HSE06 run on monoclinic HfO2, Ca-on-Hf substitution neighboring a La-on-Hf substitution (remark: the host may rearrange around Ca_Hf–La_Hf(-1); the host may rearrange around Ca_Hf(0)) finished: binding energy for Ca_Hf[0] + La_Hf[−] -> (Ca_Hf-La_Hf)[−] (positive if bound) = 0.84 eV
r2SCAN+rVV10 run on C9H9N (P21/c) finished: V_zz(N) = -8.88 ×10²¹ V/m², EFG asymmetry parameter η at the N site = 0.16, absolute value of eQV_zz/h at the nitrogen nucleus = 4.39 MHz, maximum nitrogen nuclear quadrupole resonance (NQR) frequency = 3.47 MHz
r2SCAN run on TlSnHF6 (P1) finished: energy above the convex hull = 27 meV atom⁻¹, energy of cohesion = 3.75 eV/atom, ρ_calc = 5.11 g/cc, spin-orbit-corrected formation energy per atom = -2.285 eV/atom
r2SCAN with HSE06 band edges run on Ca4NiO6 (R-3c), vacancy on the O sublattice, host decomposition products as atomic reservoirs finished: defect formation energy at the valence band maximum (q = +1) = 0.09 eV
HSE06 run on Mg30NiVO32 (P4/mmm) finished: maximum absolute local magnetic moment on V (atomic-sphere integration) = 2.23 μ_B, maximum absolute local magnetic moment on Ni (atomic-sphere integration) = 1.70 μ_B
HSE06 run on TiAl3-type VPt3, +0.75% axial strain in the [110] direction finished: lowest zone-center optical phonon frequency (negative if imaginary) = 87.69 1/cm
vdW-DF3-opt2 run on CaMg7O8 (P3m1) finished: m_h* (harmonic average over directions) = 1.259 m_e
HSE06 run on zircon-type ZrSiO4, N-on-O substitution neighboring a P-on-Si substitution (remark: N_O–P_Si(+5) may not be converged; the host may rearrange around N_O–P_Si(+5)) finished: total magnetic moment in charge state +5 = 1 μ_B